First-principles data

## Ni3Te2 [P2_1/m, No. 11]
revPBE results
unit cell volume: 178.7 Å³
number of atoms in the cell: 10

## H2InI2Br3 [P1]
HSE06+D3(BJ) results
unit cell volume: 245.9 Å³
number of atoms in the cell: 8

## cesium niobate [P4mm, No. 99]
hybrid DFT (HSE06) results
unit cell volume: 90.37 Å³
number of atoms in the cell: 5

## Mg2Zn2SnSiO8 [Imm2, No. 44]
DFT (r2SCAN) results
unit cell volume: 294.3 Å³
number of formula units Z: 2

## YCd2PO6 [R-3, No. 148]
DFT-PBEsol results
unit cell volume (hexagonal axes, Z = 3): 333.6 Å³

## Fr2MnI2Cl4 [I4/mmm]
r2SCAN+rVV10 results
unit cell volume: 592.7 Å³
number of atoms in the cell: 18

## niobium arsenide [I4_1md, No. 109]
DFT (LDA) results
unit cell volume: 134.3 Å³
number of formula units Z: 4

## AgHgMo2F16 [P-1, No. 2]
r2SCAN+U results
unit cell volume (Z = 1): 322.8 Å³

## lutetium borate [Pnma, No. 62]
DFT-PBE results
unit cell volume (Z = 4): 236.2 Å³

## YCuIn5 [P4/mmm]
hybrid DFT (HSE06) results
unit cell volume (Z = 1): 163.4 Å³

## copper monotelluride [F-43m, No. 216]
SevenNet-l3i5 (machine-learned potential) results
unit cell volume (Z = 4): 201.1 Å³

## Hg3ZnS2Se2 [I4/mmm, No. 139]
PET-MAD-S 1.6 (machine-learned potential) results
unit cell volume (16 atoms): 344.2 Å³